{"formula": "La₁₁V₄O₂₆", "sg": "P1̄, triclinic", "xc": "r²SCAN", "cell volume V [Å³]": 657.2, "number of formula units Z": 1, "volume per atom [Å³]": 16.03}
{"formula": "trirutile LiNiFeF₆", "sg": "P4₂nm, tetragonal", "xc": "r2SCAN+U", "unit cell volume (18 atoms) [Å³]": 195.5}
{"formula": "MnSe (manganese selenide)", "sg": "Fm3̄m, cubic", "xc": "r²SCAN", "remark": "not the ground state", "unit cell volume (Z = 4) [Å³]": 163.6, "volume per atom [Å³]": 20.45}
{"formula": "delta-titanium hydride", "xc": "PBEsol", "volume of the conventional unit cell [Å³]": 83.75, "number of formula units Z": 4}
{"formula": "Nb₆InSn", "sg": "Pm3̄, cubic", "xc": "r²SCAN", "volume of the unit cell [Å³]": 149.2, "number of atoms in the cell": 8}
{"formula": "Ta₂NbN₃", "sg": "P6̄2m, hexagonal", "xc": "r²SCAN", "volume of the conventional unit cell [Å³]": 68.22, "number of formula units Z": 1}
{"formula": "LaRh₂Si₂C", "sg": "I4/mmm, tetragonal", "xc": "r2SCAN+SOC", "cell volume [Å³]": 194.9, "number of formula units Z": 2}
{"formula": "Zn₈S₃Se₃Te₂", "sg": "P3m1, trigonal", "xc": "PBE", "unit cell volume (16 atoms) [Å³]": 379.2, "volume per atom [Å³]": 23.70}
{"formula": "CaCu4Al2", "sg": "I4/mmm", "xc": "r²SCAN", "unit cell volume (14 atoms) [Å³]": 208.3}
{"formula": "Ag5CuSn2", "sg": "Pmm2", "xc": "r²SCAN", "volume of the unit cell [Å³]": 144.8, "number of formula units Z": 1}
{"formula": "Tl3Al", "sg": "P4/mmm", "xc": "PBE", "unit-cell volume [Å³]": 112.4, "number of atoms in the cell": 4}
{"formula": "Y₂ScIn₂", "sg": "P4/mbm, tetragonal", "xc": "MACE-MPA-0 (machine-learned potential)", "conventional cell volume (10 atoms) [Å³]": 276.8}
{"formula": "MgHgO2", "sg": "P3m1", "xc": "MACE-MPA-0 (machine-learned potential)", "conventional cell volume [Å³]": 240.1, "number of atoms in the cell": 16, "volume per atom [Å³]": 15.01}
{"formula": "PdBi", "sg": "P6₃/mmc, hexagonal", "xc": "r²SCAN", "cell volume (Z = 2) [Å³]": 90.52}
{"formula": "CuAlSeTe", "sg": "I2₁2₁2₁, orthorhombic", "xc": "LDA", "unit-cell volume [Å³]": 373.0, "number of formula units Z": 4, "volume per atom [Å³]": 23.31}
{"formula": "NaAg3HfTe4", "sg": "P-43m", "xc": "M06-SX", "unit cell volume [Å³]": 293.7, "number of formula units Z": 1}